Compound  Space group  Case  Functional  Remark  Result  lab value
Mg3ZnO4  Cm  -  r²SCAN  -  powder SHG coefficient 1.57 pm/V; max. d_SHG (all polarizations parallel) 3.31 pm/V; nonlinear optical Miller delta δM 0.171 pm/V  -
Cu8AuZn4  Pmm2, No. 25  -  r²SCAN  -  mean Bader atomic volume of copper 12.3 Å³; mean Bader atomic volume of gold 20.3 Å³; mean Bader atomic volume of zinc 12.2 Å³  -
RuSiP3O11  R-3c, No. 167  calculated at 600 K  r²SCAN  -  frequency ω at which the normalized cumulative κL of 100 nm grains reaches 50% 61 cm^-1; frequency ω at which the normalized cumulative κL of 100 nm grains reaches 90% 313 cm^-1  -
α-MoO3  -  Nb_Mo center  r²SCAN+rVV10 with HSE06 band edges  further charges may be stable  triple donor level (3+/2+) above Ev 0.14 eV; triple donor level (3+/2+) below Ec 3.13 eV; transition level (2+/0) above Ev 1.16 eV; transition level (2+/0) below Ec 2.12 eV; acceptor level (0/−) above Ev 1.17 eV; acceptor level (0/−) below Ec 2.10 eV  -
MnAl3  I4/mmm  double counting: fixed, kelvin: 600  r²SCAN+DMFT at 600 K with a fixed double counting, paramagnetic  -  DMFT bandgap Eg in the PM phase 0.0 eV; highest DMFT-calculated instantaneous local moment along the quantization axis 2.32 μB  MnAl3 (phase not stated): band gap 0 eV (metallic, no gap)
HfOs contact to AlP(001)  -  -  r²SCAN  -  interface energy per unit area 1.38 J m⁻²  -
LaAu9Ga3  C2/m  -  r²SCAN  -  CIELAB lightness L* 84; color coordinate a* 2; b* value 7; C* 7  -
VCoGa2  Fm-3m, No. 225  -  r²SCAN+rVV10  -  net spin moment 0.69 Bohr magnetons per atom  -
Ba2LaNbO6  I4/m, No. 87  -  GGA-PBEsol  -  softest optical mode frequency at q = 0 (negative if unstable) -45.38 cm^-1  -
K2NaIrCl6  I4/m, No. 87  -  r²SCAN+rVV10 shifted to the HSE06 gap  -  real part of the refractive index at 589 nm with the electric field perpendicular to c 1.84; refractive index nc at 589 nm 1.83  -
Ti4ZnSiN2  P-6m2, No. 187  -  r²SCAN  -  elastic modulus c11 303 GPa; elastic modulus c12 90.2 GPa; elastic modulus c13 111 GPa; elastic modulus c33 295 GPa; elastic modulus c44 114 GPa  -
MoFe4Ru  F-43m, No. 216  -  r²SCAN  -  net spin moment 1.67 Bohr magnetons per atom  -